First-principles data

Compound & Space group & Theory & Remark & Direct optical absorption onset E$_{onset}$ at 1 μm⁻¹ [eV] & Theoretical onset energy in excess of the band gap E$_g$ [eV] & Direct optical absorption onset E$_{onset}$ at 10 μm⁻¹ [eV] & Direct absorption coefficient at 589 nm [per μm] & η$_{max}$ of an ideal 0.5 μm thick solar cell (direct transitions only) [%] \\
\hline
C$_{16}$H$_{12}$O$_2$ & P2$_1$ & r²SCAN+rVV10 shifted to the HSE06 gap & - & 3.40 & 0.04 & 4.56 & 0.00 & 0.9 \\
C$_{14}$H$_{14}$Cl$_2$CuN$_2$O$_2$ & P$\bar{1}$ & r²SCAN+rVV10 shifted to the HSE06 gap & - & 3.75 & 0.49 & 5.11 & 0.00 & 0.5 \\
MgAl$_2$GeN$_4$ & I$\bar{4}$2m & r²SCAN shifted to the HSE06 gap & - & 4.73 & 0.02 & 5.38 & 0.00 & 0.0 \\
TaSbO$_4$ & Pc & r²SCAN shifted to the HSE06 gap & - & 3.71 & 0.20 & 4.28 & 0.00 & 0.5 \\
NiGa2O4 & P4122 & r²SCAN+U shifted to the HSE06 gap & - & 4.49 & 0.87 & 5.24 & 0.00 & 0.0 \\
K$_2$Pt(NO$_2$)$_3$Cl$_3$ & P2$_1$/m & r²SCAN shifted to the HSE06 gap & - & 4.08 & 0.01 & 4.20 & 0.00 & 0.0 \\
bismuthyl fluoride (BiOF) & Pbcm & r²SCAN shifted to the HSE06 gap + spin-orbit coupling & - & 4.47 & 0.52 & 5.08 & 0.00 & 0.0 \\
Na$_5$Co$_3$F$_{14}$ & P2$_1$/c & r²SCAN+U shifted to the HSE06 gap & - & 4.07 & 0.03 & 4.91 & 0.00 & 0.0 \\
Na$_2$Ca$_3$I$_8$ & C2/m & r²SCAN+rVV10 shifted to the HSE06 gap & - & 5.10 & 0.22 & 5.41 & 0.00 & 0.0 \\
Pb$_2$(CO$_3$)F$_2$ & Pbcn & r²SCAN shifted to the HSE06 gap & - & 5.18 & 0.27 & 5.64 & 0.00 & 0.0 \\
GdCdTiSbO$_7$ & Imma & r²SCAN shifted to the HSE06 gap & - & 4.80 & 0.32 & 4.96 & 0.00 & 0.0 \\
PrMoO$_4$Br & P$\bar{1}$ & r²SCAN shifted to the HSE06 gap & 4f levels left out & 4.03 & 0.88 & 4.63 & 0.00 & 0.4 \\
C$_{14}$H$_7$N$_3$O$_6$ & P2/c & r²SCAN+rVV10 shifted to the HSE06 gap & - & 3.50 & 0.36 & 4.15 & 0.00 & 1.3 \\
Mg$_{30}$NiFeO$_{32}$ & P4/mmm & r²SCAN+U shifted to the HSE06 gap & - & 4.33 & 0.69 & 6.23 & 0.00 & 0.0 \\
RbPO3 & Pnma & r²SCAN shifted to the HSE06 gap & - & 7.90 & 1.20 & 8.84 & 0.00 & 0.0 \\
Cs$_2$Mn$_3$Cl$_8$ & C2/m & r²SCAN+U+rVV10 shifted to the HSE06 gap & - & 5.51 & 0.65 & 6.46 & 0.00 & 0.0 \\
PdPtF$_6$ & P2$_1$/c & r²SCAN shifted to the HSE06 gap & - & 3.56 & 0.49 & 3.97 & 0.00 & 1.0 \\
Tl2InNpI6 & R3 & r²SCAN+rVV10 shifted to the HSE06 gap & - & 3.25 & 0.43 & 3.89 & 0.00 & 1.4 \\
RbMn$_2$PuCl$_8$ & R32 & r²SCAN+U+rVV10 shifted to the HSE06 gap & - & 3.61 & 0.26 & 6.28 & 0.00 & 0.3 \\
RbAl(NH2)4 & P4/n & r²SCAN+rVV10 shifted to the HSE06 gap & - & 5.48 & 0.69 & 6.23 & 0.00 & 0.0 \\
C$_7$H$_6$N$_2$O$_3$ & P2$_1$/c & r²SCAN+rVV10 shifted to the HSE06 gap & - & 2.95 & 0.04 & 3.98 & 0.00 & 4.9 \\
CsKZnH$_4$ & Cmcm & r²SCAN shifted to the HSE06 gap & - & 4.52 & 0.05 & 4.95 & 0.00 & 0.0 \\
C$_6$H$_{14}$Cl$_6$N$_2$Pt & R$\bar{3}$m & r²SCAN+rVV10 shifted to the HSE06 gap & - & 3.82 & 0.49 & 4.03 & 0.00 & 0.7 \\
Cs$_3$Sr$_2$I$_2$Cl$_5$ & I4/mmm & r²SCAN+rVV10 shifted to the HSE06 gap & - & 5.32 & 0.06 & 6.12 & 0.00 & 0.0 \\
K$_2$LiNbO$_4$ & P2$_1$/c & r²SCAN shifted to the HSE06 gap & - & 6.51 & 0.57 & 6.86 & 0.00 & 0.0 \\
Cs3SbS4 & Pnma & r²SCAN+rVV10 shifted to the HSE06 gap & - & 3.63 & 0.21 & 3.78 & 0.00 & 0.8 \\
CsSrIrCl6 & No. 149 & r²SCAN+rVV10 shifted to the HSE06 gap & - & 3.91 & 0.08 & 5.81 & 0.00 & 0.1 \\